DFT results

Sr2Au4ZnAl3 (P-4m2) by r2SCAN → conventional cell volume 212.9 Å³, number of atoms in the cell 10
Ti3Ge (Pm-3n) by AM05 → conventional cell volume (8 atoms) 124.0 Å³
MgZn2Te3 (Cmc21) by SevenNet-l3i5 (machine-learned potential) → conventional cell volume 751.6 Å³, number of atoms in the cell 24, volume per atom 31.32 Å³
CrVNbN3 (I4mm) by LDA → conventional cell volume (Z = 2) 108.5 Å³, volume per atom 9.046 Å³
Er3Os4Ge13 (Pm-3n) by r2SCAN → conventional cell volume 727.2 Å³, number of formula units Z 2
PbBi2S4 (R-3m) by PBEsol → conventional cell volume (hexagonal axes) 550.4 Å³, number of formula units Z 3
LuNiO3 (Imma) by r2SCAN → conventional cell volume (20 atoms) 205.2 Å³, volume per atom 10.26 Å³
hexagonal GaTe by HSE06+D3 → conventional cell volume (Z = 4) 230.5 Å³
LuCoC2 (Amm2) by r2SCAN+rVV10 → conventional cell volume (Z = 2) 89.36 Å³
Cs2CrF5 (P4/mmm) by r2SCAN → conventional cell volume (Z = 1) 172.4 Å³
AgZnRuF6 (P-31c) by r2SCAN → conventional cell volume (18 atoms) 256.0 Å³, volume per atom 14.22 Å³
LiIr (P-6m2) by OFR2 → conventional cell volume 26.40 Å³, number of atoms in the cell 2